ScTe2 (P-3m1) / rev-vdW-DF2 / depth of the highest occupied state below the vacuum level in an isolated layer: 5.81 eV / work function difference ΔΦ between the two faces of a free-standing layer: 0.00 eV / calculated band gap increase from bulk to freestanding monolayer: 0.00 eV / net sheet magnetisation of a free-standing layer: 0 μB per nm²